First-principles data

In experiments on MnF2 (P42/mnm), the C33 is 169.1 GPa (single crystal, 200 K, ultrasonic velocity), the C44 is 30 GPa (rutile, single crystal, ultrasonic light diffraction) and the C66 is 72.08 GPa (rutile, single crystal, 300 K, ultrasonic velocity). r2SCAN+D4 gives rutile-type MnF<sub>2</sub> an elastic modulus C<sub>33</sub> of 171 GPa, an elastic modulus C<sub>44</sub> of 28.2 GPa and an elastic modulus C<sub>66</sub> of 73.7 GPa.
r2SCAN meta-GGA predicts that Pd<sub>2</sub>PtZn (P4/mmm) has an EFG tensor eigenvalue V<sub>zz</sub> for Pd of -1.74 ×10²¹ V/m², an absolute value of the nuclear quadrupole coupling constant of palladium of 27.8 MHz, a highest Pd NQR frequency of 8.02 MHz, an EFG tensor eigenvalue V<sub>zz</sub> for Zn of 1.13 ×10²¹ V/m² and a Zn-site field-gradient asymmetry parameter of 0.00.